First-principles data

Compound	Symmetry	System	Theory	Remark	Calculated band-gap energy [eV]	experiment
C6H8N2O2	P2_1/c	P = 1.5 GPa	HSE06+D3	-	3.13	-
Sn0.375Ge0.625Se	Pnma	randomly substituted solid solution	HSE	-	1.31	-
Mo3ReSe4Te4	Pm	-0.5% uniaxial strain along [010]	r2SCAN+rVV10	-	0.00	-
magnesium tetraboride	Pnma	-	HSE	-	0.69	-
Y2Ga2Se	R-3m	-	HSE	-	0.00	-
chalcopyrite CdSnSb2(110)	-	thickness t = 13.8 Å	HSE	-	0.68	-
KLiCuPO4	P32	-	HSE	-	4.47	-
AgScPbO4	I-4	-	GGA-PBEsol	doubtful: it relaxed to a cell whose proportions differ from the given one's by over 8%	0.43	-
PtAu4Zn5	P4/mmm	-	r²SCAN	-	0.00	-
NbO(PO4)	P4/n	-	HSE	-	4.97	-
Ba8RhAs3Cl4	R-3m	-	HSE	-	1.85	-
ScAl3N4	P3m1	biaxially strained by -2% in the (0001) plane	LDA	-	2.79	-
Bi2GeS4	R-3m	-	HSE06+D3	-	1.04	-
Sr2Sb(100)	I4/mmm	thickness t = 4.9 Å	EV93	-	0.16	-
Fr2PoBr6	Fm-3m	-	HSE	-	3.21	-
Li3Ag2AuGa4Al2O12	C2/m	-	an optimally tuned hybrid with spin-orbit coupling	-	3.68	-
SrFe3(PO4)3	Imma	-	r2SCAN+U	-	0.90	-
Ba3Nb2VO9	P-3m1	-	r2SCAN+U	-	0.83	-
Mn4FePtPd4	P4mm	-	r²SCAN	not the ground state	0.00	-
Hg4Te3S	P-4m2	-	HSE	-	0.00	-
K2NaNbSe4	I-42m	(100) surface, 8.0 Å film	HISS	doubtful: the cells may differ in a second way, such as a distortion that only some of them made, so their differences needn't come from the stated change	2.95	-
Bi2CN2O2	P-3m1	+2.4% biaxial strain in the (10-10) plane, other dimensions held	HSE	-	2.84	-
GaBr2	C2/m	-	HSE	-	3.39	-
delafossite YCuO2	R-3m	biaxially strained by +2% in the (0001) plane	HSE	-	3.92	unstrained YCuO2 (phase not stated): optical gap 3.5 eV